DFT results

Q: What does r2SCAN give for HfCu4Be in R3m?
A: The width of hyperbolic range is 0.00 eV and the mean interband ε2 from 800 to 2500 nm is 43.

Experimentally, MnCoSi (TiNiSi type, Pnma) has an ordered moment of 3 μB (for Mn, approximate).
Q: What does r2SCAN give for Ni2In-type MnCoSi in P6_3/mmc?
A: The largest spin moment within a sphere is 3.28 μB and the best other order less best altermagnet is -41 meV per magnetic atom.